First-principles data

r²SCAN gives Ca2Zn3In5 (space group Ibam) an unscreened Drude plasma energy of 4.95 eV, a minimum Drude plasma frequency over polarization directions of 3.50 eV, a lowest-energy plasmon of 11.53 eV, a −ε_1/ε_2 at 633 nm of 0.14, an absorptance averaged over the solar spectrum in the opaque limit of 37 % and a T_lum (film thickness 10 nm) of 16 %.